Simulation summary

crystal	space group	method	result
intermetallic Ag3Hg	No. 221	vdW-DF3-opt2	cell volume (Z = 1) 72.85 Å³; volume per atom 18.21 Å³
ZrFeSi (zirconium iron silicide)	No. 62	PBE	cell volume 178.8 Å³; number of atoms in the cell 12
Br2LuS2Sc	No. 25	PET-OMAD-S+D3(BJ) (machine-learned potential)	cell volume (Z = 1) 146.2 Å³
Cd2WNbN4 (cadmium tungsten niobium nitride)	No. 187	OFR2	cell volume 92.86 Å³; number of formula units Z 1
intermetallic BaSr3	No. 225	PBEsol	cell volume 847.7 Å³; number of formula units Z 4; volume per atom 52.98 Å³
BaGeO6Te	No. 149	r2SCAN+rVV10	cell volume 130.8 Å³; number of atoms in the cell 9; volume per atom 14.53 Å³
CuAu-ordered AsGa2Sb	-	PBE	cell volume 107.3 Å³; number of formula units Z 1; volume per atom 26.82 Å³
intermetallic Ti3NbAl8	No. 8	PET-OMat-S (machine-learned potential)	cell volume 384.3 Å³; number of atoms in the cell 24